Calculated properties

## cubic CoBe4Al in F-43m
PBE results
net magnetization: 0.00 μB per atom

## rhombohedral tantalum(IV) sulfide (TaS2) in R-3m
vdW-DF2 results
min. optical phonon freq. at Γ (imag. as negative): 155.0 cm^-1

## monoclinic Na4LiSbO5 in C2/m
r²SCAN results
formation energy: -1.76 eV per atom

## cubic CsKLiAlF6 in F-43m
r²SCAN results
mean atomic volume: 13.8 Å^3/atom

## cubic NaYPd2 in Fm-3m
r²SCAN results
formation energy: -0.51 eV per atom

## orthorhombic ErMo2Al3Si in Fmm2
r²SCAN results
formation energy: -0.44 eV per atom

## BAs, doped with 10^18.75 cm⁻³ Be, grown at 900 °C with anion share 0.5
r2SCAN results
base-10 logarithm of the hole concentration per cm³: 18.75
log10 of the solid solubility limit in atoms/cm³: 19.52
dopant supersaturation: -0.358 eV

## SrIrP in P213
PBE results
net magnetization: 0.00 μB per atom

## monoclinic KBaVP2 in C2/m
r²SCAN results
formation energy: -0.88 eV per atom

## rhombohedral barium hexafluoroplumbate (BaPbF6) in R-3m
PBE0 results
computed bandgap: 6.30 eV

## rhombohedral AgBiP2Se6 in R3
vdW-DF-cx results
mass density: 5.69 g/cm^3

## Cs2InGaTe4 in I-42m
r²SCAN results
net magnetization: 0.00 μB per atom

## tetragonal Ta2NbSe2 in I4/mmm
vdW-DF3-opt2 results
mean atomic volume: 19.4 Å^3/atom

## MgZnSe2 in P3m1
PET-MAD-S 1.6 (machine-learned potential) results
formation energy: -1.15 eV per atom

## tetragonal In2AlNAs2 in I-4m2
PET-MAD-S 1.6 (machine-learned potential) results
C44: 45.66 GPa
Hill-averaged Poisson ratio: 0.300
hardness (Vickers, empirical estimate): 5.514 GPa
longitudinal wave velocity of the polycrystalline aggregate: 4.893 km s⁻¹
isotropic aggregate VS: 2.614 km s⁻¹
Debye characteristic temperature from elastic data: 311.3 K

## CoPdP in P-62m
PBE results
mass density: 8.80 g/cm^3
signed distance to the hull of all other phases (positive above): 101 meV atom⁻¹
atomization energy per atom: 4.58 eV per atom
electronic DOS g(EF): 0.32 per eV per atom